{"compound": "orthorhombic La2RhIn", "space_group": "Pnma, no. 62", "method": "r2SCAN meta-GGA", "real relative permittivity (n² − k²) at 633 nm": 1.9, "imaginary permittivity ε″ at 633 nm": 16}
{"compound": "orthorhombic Ba6Ag2Zn", "space_group": "Fmmm, no. 69", "method": "r2SCAN+rVV10", "real relative permittivity (n² − k²) at 633 nm": -5.1, "imaginary permittivity ε″ at 633 nm": 7.5}
{"compound": "cubic RhPdCuAl", "space_group": "F-43m, no. 216", "method": "r2SCAN meta-GGA", "real relative permittivity (n² − k²) at 633 nm": -1.2, "imaginary permittivity ε″ at 633 nm": 19}
{"compound": "hexagonal SmCuPb", "space_group": "P63/mmc, no. 194", "method": "r2SCAN meta-GGA", "real relative permittivity (n² − k²) at 633 nm": -2.2, "imaginary permittivity ε″ at 633 nm": 15}